DFT results

Be5Se2Te3 (space group I-4m2) by r2SCAN -> hole effective mass mh* harmonically averaged over directions 0.340 m_e